Calculated properties

Within r²SCAN+U, MnGe(BO₃)₂ (R3̄, no. 148) (evaluated at temperature T = 300 K) is found to have a frequency below which heat is carried (50%) of 99 cm-1 and a frequency below which heat is carried (90%) of 238 cm-1.
Within EAM (force field), WPt5 (P-62m) (at 6 GPa) is found to have a volume of 15.3 Å³ per atom.